First-principles data

Calculations on InAl2Ge2 (P-3m1) with r²SCAN yield an imaginary part of the interband dielectric function at 3 eV of 23 and an imaginary part of the interband dielectric function at 5 eV of 5.9.

With r²SCAN, we obtain for Co2RhTe6 (C2/m) an imaginary part of the interband dielectric function at 3 eV of 19 and an imaginary part of the interband dielectric function at 5 eV of 5.5.

With r²SCAN, we obtain for Y5MgGa4 (P4/mmm) an imaginary part of the interband dielectric function at 3 eV of 11 and an imaginary part of the interband dielectric function at 5 eV of 5.5.

Calculations on LaMgSn (P63/mmc) with r²SCAN yield an imaginary part of the interband dielectric function at 3 eV of 16 and an imaginary part of the interband dielectric function at 5 eV of 8.1.

Calculations on Zr2Ni2Rh4B (I4/mmm) with r²SCAN yield an imaginary part of the interband dielectric function at 0.5 eV of 26, an imaginary part of the interband dielectric function at 0.75 eV of 19, an imaginary part of the interband dielectric function at 1 eV of 14, an imaginary part of the interband dielectric function at 1.25 eV of 23, an imaginary part of the interband dielectric function at 1.5 eV of 33 and an imaginary part of the interband dielectric function at 2 eV of 27.

With r²SCAN, we obtain for V3CP (Pnma) an imaginary part of the interband dielectric function at 3 eV of 14 and an imaginary part of the interband dielectric function at 5 eV of 11.

With r²SCAN, we obtain for Ho2CuGe6 (Amm2) an imaginary part of the interband dielectric function at 0.5 eV of 78, an imaginary part of the interband dielectric function at 0.75 eV of 74, an imaginary part of the interband dielectric function at 1 eV of 53, an imaginary part of the interband dielectric function at 1.25 eV of 35, an imaginary part of the interband dielectric function at 1.5 eV of 31 and an imaginary part of the interband dielectric function at 2 eV of 24.

Calculations on Pd2PTe2 (P63/mmc) with r2SCAN+rVV10 yield an imaginary part of the interband dielectric function at 3 eV of 9.5 and an imaginary part of the interband dielectric function at 5 eV of 5.0.

Calculations on CaY2ScSe4 (P2/m) with r²SCAN yield an imaginary part of the interband dielectric function at 3 eV of 1.0 and an imaginary part of the interband dielectric function at 5 eV of 6.9.

Calculations on SrIrAuGa2 (P4/nmm) with r²SCAN yield an imaginary part of the interband dielectric function at 0.5 eV of 71, an imaginary part of the interband dielectric function at 0.75 eV of 57, an imaginary part of the interband dielectric function at 1 eV of 34, an imaginary part of the interband dielectric function at 1.25 eV of 25, an imaginary part of the interband dielectric function at 1.5 eV of 25 and an imaginary part of the interband dielectric function at 2 eV of 18.

Calculations on Na2ZnGe (Cmcm) with r²SCAN yield an imaginary part of the interband dielectric function at 3 eV of 14 and an imaginary part of the interband dielectric function at 5 eV of 4.9.

With r²SCAN, we obtain for Pd7Ge (Fm-3m) an imaginary part of the interband dielectric function at 3 eV of 15 and an imaginary part of the interband dielectric function at 5 eV of 6.5.

Calculations on ScHfSi4 (Amm2) with r²SCAN yield an imaginary part of the interband dielectric function at 0.5 eV of 43, an imaginary part of the interband dielectric function at 0.75 eV of 27, an imaginary part of the interband dielectric function at 1 eV of 27, an imaginary part of the interband dielectric function at 1.25 eV of 30, an imaginary part of the interband dielectric function at 1.5 eV of 28 and an imaginary part of the interband dielectric function at 2 eV of 25.

Calculations on Sc4PI5 (C2/m) with r2SCAN+rVV10 yield an imaginary part of the interband dielectric function at 3 eV of 1.1 and an imaginary part of the interband dielectric function at 5 eV of 6.1.

With r²SCAN, we obtain for ScRhCuAu (Pmmm) an imaginary part of the interband dielectric function at 0.5 eV of 6.1, an imaginary part of the interband dielectric function at 0.75 eV of 12, an imaginary part of the interband dielectric function at 1 eV of 21, an imaginary part of the interband dielectric function at 1.25 eV of 35, an imaginary part of the interband dielectric function at 1.5 eV of 47 and an imaginary part of the interband dielectric function at 2 eV of 39.

Calculations on Nb2Fe3Ge (P63/mmc) with r²SCAN yield an imaginary part of the interband dielectric function at 3 eV of 17 and an imaginary part of the interband dielectric function at 5 eV of 10.

Calculations on SrCu2Sb2 (I4/mmm) with r²SCAN yield an imaginary part of the interband dielectric function at 0.5 eV of 12, an imaginary part of the interband dielectric function at 0.75 eV of 16, an imaginary part of the interband dielectric function at 1 eV of 19, an imaginary part of the interband dielectric function at 1.25 eV of 30, an imaginary part of the interband dielectric function at 1.5 eV of 19 and an imaginary part of the interband dielectric function at 2 eV of 12.

Calculations on Ti5MnIr4 (P4/mmm) with r²SCAN yield an imaginary part of the interband dielectric function at 0.5 eV of 67, an imaginary part of the interband dielectric function at 0.75 eV of 54, an imaginary part of the interband dielectric function at 1 eV of 31, an imaginary part of the interband dielectric function at 1.25 eV of 27, an imaginary part of the interband dielectric function at 1.5 eV of 28 and an imaginary part of the interband dielectric function at 2 eV of 30.

Calculations on LaPdZn2Ga (Imm2) with r²SCAN yield an imaginary part of the interband dielectric function at 0.5 eV of 81, an imaginary part of the interband dielectric function at 0.75 eV of 59, an imaginary part of the interband dielectric function at 1 eV of 43, an imaginary part of the interband dielectric function at 1.25 eV of 34, an imaginary part of the interband dielectric function at 1.5 eV of 21 and an imaginary part of the interband dielectric function at 2 eV of 12.

Calculations on VMo (Imma) with r²SCAN yield an imaginary part of the interband dielectric function at 0.5 eV of 88, an imaginary part of the interband dielectric function at 0.75 eV of 73, an imaginary part of the interband dielectric function at 1 eV of 49, an imaginary part of the interband dielectric function at 1.25 eV of 39, an imaginary part of the interband dielectric function at 1.5 eV of 32 and an imaginary part of the interband dielectric function at 2 eV of 28.

With r²SCAN, we obtain for Pd3Cu5 (Cmmm) an imaginary part of the interband dielectric function at 0.5 eV of 16, an imaginary part of the interband dielectric function at 0.75 eV of 16, an imaginary part of the interband dielectric function at 1 eV of 23, an imaginary part of the interband dielectric function at 1.25 eV of 22, an imaginary part of the interband dielectric function at 1.5 eV of 21 and an imaginary part of the interband dielectric function at 2 eV of 17.

With r²SCAN, we obtain for AgGa3 (Pmm2) an imaginary part of the interband dielectric function at 0.5 eV of 92, an imaginary part of the interband dielectric function at 0.75 eV of 83, an imaginary part of the interband dielectric function at 1 eV of 67, an imaginary part of the interband dielectric function at 1.25 eV of 41, an imaginary part of the interband dielectric function at 1.5 eV of 36 and an imaginary part of the interband dielectric function at 2 eV of 37.

Calculations on Ru2GeAs (Pmc21) with r²SCAN yield an imaginary part of the interband dielectric function at 0.5 eV of 10, an imaginary part of the interband dielectric function at 0.75 eV of 17, an imaginary part of the interband dielectric function at 1 eV of 18, an imaginary part of the interband dielectric function at 1.25 eV of 17, an imaginary part of the interband dielectric function at 1.5 eV of 16 and an imaginary part of the interband dielectric function at 2 eV of 20.

With r²SCAN, we obtain for CuGa (Pnma) an imaginary part of the interband dielectric function at 3 eV of 16 and an imaginary part of the interband dielectric function at 5 eV of 5.4.